Simulation summary

Compound	Symmetry	Case	Theory	Binding energy from the Fermi level [eV]	Binding energy shift [eV]	Initial state part of the shift [eV]	Screening part of the shift [eV]
Ti6Ni7Al16	Fm-3m	Ti 2p core level, reference: titanium, in space group 194	r2SCAN	453.93	0.13	0.17	-0.04
MnP-type nickel monosilicide	-	Ni 2p XPS peak, reference: NiAl, in space group 221	r2SCAN	853.60	0.80	0.77	0.03